At the r²SCAN+rVV10 level, CsLaCdTe3 [Cmcm] shows an electron density-of-states effective mass of 1.0 m0, a 300 K effective density of conduction-band states N_C of 2.5e+19 per cm³, a splitting between the lowest and second-lowest conduction bands of 0.15 eV, a hole effective mass of 0.72 m0, a hole DOS effective mass of 1.1 m0 and an effective density of states in the valence band at 300 K of 2.8e+19 per cm³.
According to r²SCAN, ScVAs [Pnma] has a Sc 3d partial density of states at the Fermi level per eV per Sc atom of 0.61, a V 3d partial density of states at the Fermi level per eV per V atom of 0.78, an As 4s partial density of states at the Fermi level per eV per As atom of 0.006 and an As 4p partial density of states at the Fermi level per eV per As atom of 0.056.
According to HSE06, Nb2Os [P-3m1] (remark: without LO-TO splitting) has a maximum zone-center phonon frequency (no LO-TO splitting) of 260 1/cm.
At the r²SCAN level, DyCo4B4 [P42/nmc] shows a shortest B–B distance of 1.75 Å, a shortest Co–B bond length of 2.04 Å and a shortest Dy–Co bond length of 2.81 Å.